Calculated properties

Within GGA-PBEsol, In4Al3As2Sb5 (R3m) is found to have a min. optical phonon freq. at Γ (imag. as negative) of 22.69 cm^-1.

Within GGA-PBEsol, Ga<sub>3</sub>Al<sub>2</sub>N<sub>2</sub>Sb<sub>3</sub> (I-4m2, no. 119) is found to have a min. optical phonon freq. at Γ (imag. as negative) of 31.45 cm^-1.

Within PET-OMat-S (machine-learned potential), monoclinic InGaAl₂P₂Sb₂ (P2) (+2.4% biaxial (001) strain at constant perpendicular cell length) is found to have a min. optical phonon freq. at Γ (imag. as negative) of 59.30 cm^-1.

Within SevenNet-0+D3(BJ) (machine-learned potential), Na<sub>2</sub>SrSnS<sub>4</sub> (I-42m, no. 121) is found to have a min. optical phonon freq. at Γ (imag. as negative) of 45.55 cm^-1.